Calculated properties

With rev-vdW-DF2, we obtain for orthorhombic Pd2Pt in Cmcm a cell volume V (12 atoms) of 182.2 Å³ and a volume per atom of 15.18 Å³.

Calculations on orthorhombic Ni9Fe2Mn in Cmmm with GGA-PBEsol yield a cell volume V (24 atoms) of 256.6 Å³.